{"compound": "Mn-Ni-Cu-Ga compound Mn5Ni8Cu3Ga4", "space_group": "I4mm, #107", "method": "DFT-PBE", "total magnetic moment [μB per formula unit]": 20.22}
{"compound": "AlSiTe", "space_group": "R-3m", "method": "optB86b-vdW", "total magnetic moment [μB per formula unit]": 0.00}